1. MgCaO2 [R-3m]: PBE V/N 12.0 A^3/atom